- Co3FeS4 [P-42m]: r2SCAN meta-GGA (remark: the magnetic order is undecided) largest atomic moment 2.83 μB, magnetisation 0.00 T, size of the spin polarisation at Fermi level 0.0 %
- Rb6(TeO3)TeF2 [Cm]: an independent-particle absorption spectrum (r²SCAN, shifted to HSE06's gap) birefringence at 589 nm 0.058, refractive index at 589 nm 1.85, calculated height of the onset of absorption above the band gap 0.23 eV